Calculated properties

A (101̄1)-oriented surface of FeRh₄Si₂ (R3̄m, #166) (Rh termination above Si, Rh and Fe) was studied in r2SCAN meta-GGA, where its local moment on the rhodium atoms nearest the surface equals 0.57 μ_B and its local moment on the iron atoms nearest the surface equals 3.28 μ_B.
Within r2SCAN meta-GGA, Ba2La2NbAs5 (Pmc21) is found to have a formation energy per atom of -1.39 eV/atom.
BeHgSnSe₄ (I4̄, #82) was studied in DFT (PBEsol), where its electron effective mass m* equals 0.09 mₑ.
C24H26Cl2CoN4O16 (P-1) was studied in r2SCAN+rVV10, where its elastic constant C11 equals 25.7 GPa, its elastic constant C12 equals 18.1 GPa, its elastic constant C13 equals 8.7 GPa, its elastic constant C22 equals 28.8 GPa, its elastic constant C23 equals 13.9 GPa and its elastic constant C33 equals 22.2 GPa.
Cs₂SnVBr₆ (Fm3̄m, #225) was studied in r2SCAN+U+rVV10, where its convex hull distance ΔE_hull equals 37 meV atom⁻¹, its calculated density equals 4.46 g/cc and its formation energy with SOC equals -1.444 eV/atom.
Within DFT-LDA, CuAgCdGeTe4 (I-4) is found to have a K0 of 55 GPa.
Within DFT (PBEsol), Y₂PaCo₂ (C2/c, #15) is found to have a mean atomic volume of 20.4 Å³ per atom.
Within r2SCAN+rVV10, hexagonal NbSe₂ (0001) on top of tetragonal Bi₂O₂Se (101) is found to have a minimum interfacial distance of 3.19 Å and an interfacial dipole energy of 1.10 eV.